Crystal & Space group & Case & Functional & Remark & Result & experiment \\
\hline
NaYSiO4 & Pnma & at 600 K & DFT (r2SCAN) & - & κ$_{L}$ along a in a single 100 nm grain 2.2 W/m·K; intragrain lattice thermal conductivity along b for a grain size of 100 nm 2.7 W/m·K; intragranular κ$_{lat}$ along the c axis (grain size 100 nm) 2.4 W/m·K & - \\
strontium zirconate & Pnma, #62 & O vacancy (VO), site 4c at 0.48 0.25 0.57 & r²SCAN with HSE06 band edges & further charges may be stable & zero-phonon line (ZPL) for hole capture at q = +1 3.60 eV; average vibrational quantum for hole capture by a center of charge +1 53 meV; PL peak position for radiative hole capture by the +1 charge state 2.52 eV & - \\
Imma BaPbO3(121) on R-3 Ba2BiSbO6(11-20) & - & - & r²SCAN+rVV10 & - & work of separation per unit area 2.11 J/m^2; minimum interfacial distance 2.02 Å; interface dipole (ID) 0.74 eV & - \\
L12 Cu$_{3}$Au & - & - & r²SCAN+D4 & - & elastic modulus C$_{33}$ 210 GPa; elastic modulus C$_{44}$ 78.7 GPa; elastic modulus C$_{66}$ 78.7 GPa & C44 68 GPa (L1_2, single crystal, 298 K) \\
a-La–O–B–Si–Mg (8.1 at.% La, 57.3 at.% O, 15 at.% B, 3.1 at.% Si and 16.5 at.% Mg) & - & - & r²SCAN+rVV10 & a learned potential made the glass; this method failed its lab check; its conductivities tend to be low & Allen–Feldman κ at 600 K 0.848 W/m·K & - \\
Mg$_{2}$Hg$_{5}$Te$_{7}$ & R3m, #160 & - & DFT (r2SCAN) & - & volume per atom 35 Å^3/atom & - \\
YbNi2Si2 & I4/mmm & Ag substituting for Ni, 1 in 10 & hybrid DFT (HSE06) & - & density of states within about 0.4 eV of the Fermi energy 0.517 states/eV per atom & - \\
Mg$_{14}$TiVO$_{16}$ & P4/mmm, #123 & - & r²SCAN+U & - & computed energy gap 1.4 eV & - \\
Sc$_{12}$Ni$_{6}$Cu & Im$\bar{3}$, #204 & - & DFT (r2SCAN) & - & J$_{s}$ 0.11 T; spin polarization ratio at the Fermi level -35 % & - \\
Ba$_{2}$Ta$_{2}$O$_{7}$ & Imma, #74 & +2.4% shear strain between [001] and [010] & DFT (r2SCAN) & - & lowest Γ-point phonon frequency excluding acoustic modes (imaginary reported as negative) -62.29 1/cm; ε$_{∞}$ (isotropic average) 4.543; zero-frequency electronic refractive index (directional average) 2.131 & - \\
SrB$_{2}$S$_{4}$ & P2$_{1}$/c, #14 & substitutional N on the S site (NS), site 4e at 0.47 0.2 0.06 & r²SCAN with HSE06 band edges & - & trap level E$_{t}$ − E$_{v}$ (0/-1) 0.78 eV; trap depth E$_{c}$ − E$_{t}$ (0/-1) 3.04 eV & - \\
ZrPdAs & P$\bar{6}$2m, #189 & - & DFT (r2SCAN) & - & local magnetic moment on Zr 0.13 Bohr magnetons; local magnetic moment on Pd 0.04 Bohr magnetons & - \\
ZrSnSe$_{3}$Te & P3m1, #156 & on the lattice of ZrPtSe3Te & rVV10 & - & lowest Γ-point phonon frequency excluding acoustic modes (imaginary reported as negative) 34.32 1/cm & - \\
Lu3Al5O12 & Ia-3d & self-trapped electron & DFT (r2SCAN) & - & E$_{ST}$ 0.24 eV; E$_{c}$ − E$_{t}$ 1.20 eV; structural distortion energy ΔE$_{dist}$ 0.96 eV & - \\
AgInSbSe$_{4}$ & Imma, #74 & - & r²SCAN+rVV10 & - & antimony 5s band centre (filled states only, Fermi level at zero) -9.13 eV; n(Sb 5p) per atom summed over filled states 2.5; n(Se 4p) per atom summed over filled states 4.6; selenium 4p band centre (filled states only, Fermi level at zero) -2.85 eV & - \\
In$_{5}$GaP$_{4}$Sb$_{2}$ & Pmm2, #25 & +1.6% biaxial strain in the (010) plane & DFT (PBEsol) & - & volume per atom 28 Å^3/atom & - \\
tetragonal HgBeTe₂ & I-42d, tetragonal & Teᵢ center & r²SCAN+rVV10 with HSE06 band edges & - & trap level E$_{t}$ − E$_{v}$ (+2/+1) 0.24 eV; trap depth E$_{c}$ − E$_{t}$ (+2/+1) 1.66 eV; trap level E$_{t}$ − E$_{v}$ (+1/0) 0.53 eV; trap depth E$_{c}$ − E$_{t}$ (+1/0) 1.38 eV; trap level E$_{t}$ − E$_{v}$ (0/-2) 1.69 eV; trap depth E$_{c}$ − E$_{t}$ (0/-2) 0.22 eV & - \\
schafarzikite-type NiSb$_{2}$O$_{4}$ & - & - & hybrid DFT (HSE06) & - & computed minimum direct energy gap 3.13 eV; computed E$_{g}$ (with SOC) 2.93 eV & - \\
La2PtCuGe4 & Amm2 & (010) surface, 10.9 Å film & hybrid DFT (HSE06) & - & work function Φ 3.8 eV & - \\
CdZnTeSe & Cc, #9 & at 300 K & r²SCAN+rVV10 & - & upper cut-off frequency enclosing 50% of the integrated spectral thermal conductivity κ(ω) 26 1/cm; upper cut-off frequency enclosing 90% of the integrated spectral thermal conductivity κ(ω) 78 1/cm & - \\
MgBe$_{2}$Se$_{3}$(100) & Cmc2$_{1}$, #36 & - & DFT (r2SCAN) & - & surface ionization potential 6.7 eV & - \\
La$_{4}$Zn$_{3}$O$_{4}$TeSe$_{2}$S$_{2}$ & I$\bar{4}$m2, #119 & - & evGW0 & - & computed energy gap 3.0 eV & - \\
ZrGeTeSe$_{3}$ & Cmc2$_{1}$, #36 & - & r²SCAN+rVV10 & - & highest phonon frequency ω$_{max}$ 276 1/cm; frequency of the highest longitudinal optical (LO) mode at the Γ point 276 1/cm; mean vibrational frequency 149 1/cm; first-moment Debye temperature 286 K; largest gap in the phonon spectrum 16 1/cm; vibrational energy at 0 K 27.7 meV/atom & - \\
HfSn2PtS8 & P3m1 & +1.2% biaxial strain in the (0001) plane & r²SCAN+rVV10 & - & computed E$_{g}$^dir 1.711 eV & - \\